crystal; symmetry; method; remark; result
diamond (C); -; AM05; -; "unit cell volume 44.80 Å³; number of atoms in the cell 8"
LaLuF6; P2/m; PBEsol; -; "cell volume V (Z = 1) 124.6 Å³; volume per atom 15.58 Å³"
Cu2MoSe4; C2; rev-vdW-DF2; doubtful: it relaxed to a cell whose proportions differ from the given one's by over 8%; "unit-cell volume 318.2 Å³; number of atoms in the cell 14"
Sc5Ru; P-1; r²SCAN+rVV10; -; volume of the unit cell (6 atoms) 131.6 Å³
La2NiAl7; I41md; PBE; -; cell volume (Z = 4) 810.4 Å³
Zr8GaCo3; P422; r²SCAN+rVV10; -; "volume of the unit cell 223.0 Å³; number of formula units Z 1; volume per atom 18.59 Å³"
TiPtSSe3; Pm; BEEF-vdW; -; conventional cell volume (Z = 1) 139.3 Å³
Pt3Al; P4/mbm; r2SCAN; -; "unit cell volume 236.0 Å³; number of atoms in the cell 16"
NaMgAlF6; Imma; r2SCAN; -; "cell volume (36 atoms) 488.9 Å³; volume per atom 13.58 Å³"
NbRe2; P-3m1; PBEsol; -; "volume of the conventional unit cell 46.81 Å³; number of atoms in the cell 3"
NiHf2GeTe5; R3m; r²SCAN+rVV10; -; cell volume (hexagonal axes, Z = 3) 764.1 Å³
Ag2Cu2FeGa3Se8; P-4m2; r2SCAN; -; unit cell volume (Z = 1) 369.6 Å³